DFT results

Compound  Symmetry  Method  Result
ScVGe4  F222  PBE  cell volume 396.4 Å³; number of formula units Z 4
monoclinic Na₂Mg₂O₃  P2₁/c  r²SCAN  volume of the unit cell (14 atoms) 179.9 Å³